Within r2SCAN+rVV10, Sr4AuN2 (Cmcm) is found to have an intraband plasma frequency of 2.39 eV, a root-mean-square Fermi velocity of 4.00 ×10⁵ m/s, a product of resistivity and mean free path of 35.4 ×10⁻¹⁶ Ω m², a ħω_p,min of 1.15 eV, a largest principal value of ω<sub>p</sub> of 3.53 eV and a resistivity–mean free path product along the best axis of 16.2 ×10⁻¹⁶ Ω m².
ZrMo<sub>2</sub>Al<sub>4</sub> (I4/mmm, No. 139) was studied in DFT (r2SCAN), where its intraband plasma frequency equals 3.26 eV, its root-mean-square Fermi velocity equals 3.83 ×10⁵ m/s, its product of resistivity and mean free path equals 19.8 ×10⁻¹⁶ Ω m², its ħω_p,min equals 3.16 eV, its largest principal value of ω<sub>p</sub> equals 3.46 eV and its resistivity–mean free path product along the best axis equals 18.6 ×10⁻¹⁶ Ω m².
Within DFT (r2SCAN), Cr<sub>2</sub>RhPt (I-4m2, No. 119) is found to have an intraband plasma frequency of 3.31 eV, a root-mean-square Fermi velocity of 2.36 ×10⁵ m/s, a product of resistivity and mean free path of 12.0 ×10⁻¹⁶ Ω m², a ħω_p,min of 2.29 eV, a largest principal value of ω<sub>p</sub> of 3.71 eV and a resistivity–mean free path product along the best axis of 9.82 ×10⁻¹⁶ Ω m².
Ag<sub>3</sub>Zn (I4/mmm, No. 139) was studied in DFT (r2SCAN), where its intraband plasma frequency equals 9.13 eV, its root-mean-square Fermi velocity equals 14.2 ×10⁵ m/s, its product of resistivity and mean free path equals 8.50 ×10⁻¹⁶ Ω m², its ħω_p,min equals 8.98 eV, its largest principal value of ω<sub>p</sub> equals 9.43 eV and its resistivity–mean free path product along the best axis equals 8.09 ×10⁻¹⁶ Ω m².
Within DFT (r2SCAN), Gd<sub>3</sub>Co<sub>2</sub>Ge<sub>3</sub> (Cmcm, No. 63) is found to have an intraband plasma frequency of 2.37 eV, a root-mean-square Fermi velocity of 3.69 ×10⁵ m/s, a product of resistivity and mean free path of 34.3 ×10⁻¹⁶ Ω m², a ħω_p,min of 1.84 eV, a largest principal value of ω<sub>p</sub> of 2.94 eV and a resistivity–mean free path product along the best axis of 23.0 ×10⁻¹⁶ Ω m².
Within r2SCAN+rVV10, BaSbSe<sub>3</sub> (P2<sub>1</sub>/c, No. 14) is found to have an intraband plasma frequency of 1.43 eV, a root-mean-square Fermi velocity of 5.35 ×10⁵ m/s, a product of resistivity and mean free path of 147 ×10⁻¹⁶ Ω m², a ħω_p,min of 0.24 eV, a largest principal value of ω<sub>p</sub> of 2.41 eV and a resistivity–mean free path product along the best axis of 53.6 ×10⁻¹⁶ Ω m².
Within DFT (r2SCAN), full-Heusler LuNi<sub>2</sub>Sn is found to have an intraband plasma frequency of 4.12 eV, a root-mean-square Fermi velocity of 4.20 ×10⁵ m/s and a product of resistivity and mean free path of 12.8 ×10⁻¹⁶ Ω m².
PrTl<sub>3</sub> (Pm-3m, No. 221) was studied in DFT (r2SCAN), where its intraband plasma frequency equals 5.49 eV, its root-mean-square Fermi velocity equals 8.31 ×10⁵ m/s and its product of resistivity and mean free path equals 15.0 ×10⁻¹⁶ Ω m².